Computed values

| Formula | Symmetry | Method | Result |
|---|---|---|---|
| C14H14N8S4 | P21/c | r2SCAN with spin–orbit coupling | VB spin splitting 0.00 meV; valence-band linear Rashba/Dresselhaus spin-splitting coefficient 0.00 eV Å; spin splitting of the conduction band 0.00 meV; k-linear conduction-band spin-splitting coefficient 0.00 eV Å |
| Bi2Cu2ZrO4Se2 | I4/mmm | r2SCAN with spin–orbit coupling | VB spin splitting 0.00 meV; valence-band linear Rashba/Dresselhaus spin-splitting coefficient 0.00 eV Å; spin splitting of the conduction band 0.00 meV; k-linear conduction-band spin-splitting coefficient 0.00 eV Å |
| CDO-type zeolite silicon dioxide | Cmcm | r2SCAN with spin–orbit coupling | VB spin splitting 0.00 meV; valence-band linear Rashba/Dresselhaus spin-splitting coefficient 0.00 eV Å; spin splitting of the conduction band 0.00 meV; k-linear conduction-band spin-splitting coefficient 0.00 eV Å |
| WMoSeS3 | P-6m2 | r2SCAN with spin–orbit coupling | VB spin splitting 0.00 meV; spin splitting of the conduction band 3 meV |